Simulation summary

When Li₂TeS₃ in P2₁/c is calculated with r2SCAN meta-GGA, the elastic modulus c46 is 2.5 GPa. When Sc₄TiN₄ in I4/m is calculated with r2SCAN meta-GGA, the elastic modulus c16 is -21.0 GPa.